formula	space group	functional	mean energy of the longitudinal polar phonons [meV]
Bi2TeSe2	R3m	r²SCAN+rVV10 and r²SCAN	17
Sb2S3	R-3m	r²SCAN+rVV10 and r²SCAN	28